* 3R-WS₂: PBE+D3(BJ) unit-cell volume (hexagonal axes, 9 atoms) 156.5 Å³
* Ta2NbTiSi4 in Pmm2: PBEsol unit cell volume 122.8 Å³, number of formula units Z 1, volume per atom 15.35 Å³